First-principles data

[DFT-r2SCAN] defect chalcopyrite cadmium gallium telluride in I-4, temperature: 300: largest principal value of the r2SCAN BTE lattice thermal conductivity tensor at 300 K = 3.96 W/mK, r2SCAN-BTE orientationally averaged lattice thermal conductivity at 300 K in the isotopically pure limit = 3.61 W/mK, fractional four-phonon contribution to the inverse lifetime of heat-carrying phonons at 300 K from Boltzmann transport theory at the r2SCAN level = 9.9 %, thermal-conductivity-weighted median phonon mean free path at 300 K from r2SCAN BTE calculations = 89.4 nm, a-axis lattice thermal conductivity at 300 K (r2SCAN, phonon BTE) = 3.36 W/mK, phonon thermal conductivity along b at 300 K from r²SCAN Boltzmann transport calculations = 3.36 W/mK
[DFT-r2SCAN] Nd2PdPtO5 in Pm, temperature: 300: largest principal value of the r2SCAN BTE lattice thermal conductivity tensor at 300 K = 8.25 W/mK, r2SCAN-BTE orientationally averaged lattice thermal conductivity at 300 K in the isotopically pure limit = 7.00 W/mK, fractional four-phonon contribution to the inverse lifetime of heat-carrying phonons at 300 K from Boltzmann transport theory at the r2SCAN level = 4.6 %, thermal-conductivity-weighted median phonon mean free path at 300 K from r2SCAN BTE calculations = 68.1 nm, a-axis lattice thermal conductivity at 300 K (r2SCAN, phonon BTE) = 6.01 W/mK, phonon thermal conductivity along b at 300 K from r²SCAN Boltzmann transport calculations = 8.25 W/mK